Calculated properties

We ran MACE-MPA-0 (machine-learned potential) on ordered CoSi<sub>0.25</sub>Ge<sub>0.75</sub> [#146] and found that its unit cell volume (hexagonal axes) is 287.0 Å³ and its number of atoms in the cell is 24.

When Ge<sub>2</sub>Rh<sub>2</sub>Sr [#139] is calculated with PBE, the unit cell volume (Z = 2) is 195.6 Å³ and the volume per atom is 19.56 Å³.

When Sr2CoWO6 [P-1, no. 2] is calculated with r²SCAN+U, the unit cell volume (Z = 2) is 249.8 Å³.

When YZnGe [P63/mmc] is calculated with r2SCAN, the unit cell volume is 241.4 Å³ and the number of atoms in the cell is 12.

We ran LDA on GeHg<sub>3</sub>S<sub>4</sub> [#1] and found that its unit cell volume is 169.2 Å³, its number of atoms in the cell is 8 and its volume per atom is 21.15 Å³.

When AgLi<sub>2</sub> [#160] is calculated with PET-OMAD-S (machine-learned potential), the unit cell volume (hexagonal axes, 9 atoms) is 151.1 Å³.

We ran r2SCAN on CoNiPt<sub>4</sub> [#12] and found that its unit cell volume (Z = 2) is 168.7 Å³.

We ran PBEsol on CdHg<sub>2</sub>S<sub>2</sub>Se [#5] and found that its unit cell volume (Z = 2) is 283.1 Å³.

When GeSi [#8] is calculated with Tersoff (force field), the unit cell volume is 340.4 Å³, the number of formula units Z is 8 and the volume per atom is 21.27 Å³.

We ran r2SCAN on Al<sub>4</sub>Cu<sub>5</sub>Ni [#166] and found that its unit cell volume (hexagonal axes) is 369.0 Å³ and its number of formula units Z is 3.

When Ga<sub>5</sub>Mg<sub>3</sub>Sr<sub>2</sub> [#21] is calculated with r2SCAN, the unit cell volume (20 atoms) is 459.4 Å³.

When CuSc<sub>2</sub>Tm [#62] is calculated with r2SCAN, the unit cell volume is 358.7 Å³ and the number of atoms in the cell is 16.